Simulation summary

| Formula | Space group | Case | Theory | Remark | Result |
|---|---|---|---|---|---|
| ZnInAlO4 | Cmcm | self-trapped hole | r²SCAN | - | trapping energy 0.55 eV; trap level above the valence band edge 1.76 eV; energy cost of the lattice distortion 1.21 eV |
| Pt1 S1 | P4$_{2}$/m, no. 84 | self-trapped hole polaron | r²SCAN | no self-trapped carrier was found | trapping energy 0.00 eV |
| stannite Cu2ZnGeS4 | I-42m, #121 | self-localized hole | r²SCAN | no self-trapped carrier was found | trapping energy 0.00 eV |
| In1 Nb1 O4 | C2/m, no. 12 | self-trapped electron polaron | r²SCAN | - | trapping energy 0.53 eV; energy level below the conduction band minimum 1.38 eV; energy cost of the lattice distortion 0.85 eV; activation energy for hopping 0.12 eV |
| spinel MgSc$_{2}$S$_{4}$ | - | self-trapped hole polaron | r²SCAN | no self-trapped carrier was found | trapping energy 0.00 eV |
| O1 Sn1 | Pmn2$_{1}$, no. 31 | self-trapped hole polaron | r2SCAN+rVV10 | no self-trapped carrier was found | trapping energy 0.00 eV |
| Sr3Ga2O6 | I4/mmm | self-trapped electron | r²SCAN | no self-trapped carrier was found | trapping energy 0.00 eV |
| Mg4 Se5 Zn1 | R3m, no. 160 | self-trapped electron polaron | r2SCAN+rVV10 | no self-trapped carrier was found | trapping energy 0.00 eV |
| melilite-type Sr$_{2}$MgGe$_{2}$O$_{7}$ | - | self-trapped electron polaron | r²SCAN | - | trapping energy 0.29 eV; energy level below the conduction band minimum 2.46 eV; energy cost of the lattice distortion 2.17 eV |
| C7H6N4Zn | C2/c | self-trapped hole | r2SCAN+rVV10 | - | trapping energy 0.19 eV; trap level above the valence band edge 0.52 eV; energy cost of the lattice distortion 0.33 eV |
| O4 Sn1 Ti1 | Cm, no. 8 | self-trapped electron polaron | r²SCAN | - | trapping energy 0.29 eV; energy level below the conduction band minimum 1.00 eV; energy cost of the lattice distortion 0.71 eV |
| Ba1 F2 O7 Si2 Y2 | P-1, no. 2 | self-trapped electron polaron | r²SCAN | - | trapping energy 0.59 eV; energy level below the conduction band minimum 1.74 eV; energy cost of the lattice distortion 1.15 eV; activation energy for hopping 0.35 eV |